Task: estimate the DFT (r2SCAN) result for Al3B in P2/m, #10.
Answer: conventional cell volume 1099 Å³ and number of formula units Z 20

Q: What does r2SCAN+rVV10 give for Cs2FeCrS4 in C2?
A: The volume of the conventional unit cell (16 atoms) is 462.7 Å³.

Q: What does rVV10 give for ErAu in Pm-3m, #221?
A: The unit cell volume (Z = 1) is 46.26 Å³.

Task: estimate the DFT (PBEsol) result for NiCu in Pm-3m, #221.
Answer: conventional cell volume (Z = 1) 21.66 Å³

Task: estimate the DFT (r2SCAN) result for In3SnO6 in R-3, #148.
Answer: unit-cell volume (hexagonal axes) 810.0 Å³, number of formula units Z 6 and volume per atom 13.50 Å³

Q: What does mBEEF give for SrGaAlTe4 in P4/nbm, #125?
A: The unit cell volume (Z = 2) is 484.1 Å³ and the volume per atom is 34.58 Å³.

Q: What does DFT (PBE) give for weissbergite (TlSbS2) in P-1?
A: The unit cell volume is 471.7 Å³ and the number of formula units Z is 4.

Q: What does DFT (PBEsol) give for MgAl2O4 spinel in Fd-3m?
A: The unit cell volume (56 atoms) is 533.6 Å³.

Q: What does DFT (PBE) give for BaCu2 in P6/mmm, #191?
A: The conventional cell volume (3 atoms) is 75.39 Å³.

Q: What does SevenNet-l3i5 (machine-learned potential) give for Ca3HfTiO7 in I4mm?
A: The unit cell volume (Z = 2) is 319.5 Å³.

Q: What does r2SCAN+rVV10 give for ZnAu3GaSe4 in P1, #1?
A: The cell volume is 213.0 Å³, the number of formula units Z is 1 and the volume per atom is 23.67 Å³.

Task: estimate the PET-OMAD-S+D3(BJ) (machine-learned potential) result for CdMg4S4Te in R3m, #160.
Answer: unit-cell volume (hexagonal axes) 717.9 Å³, number of formula units Z 3 and volume per atom 23.93 Å³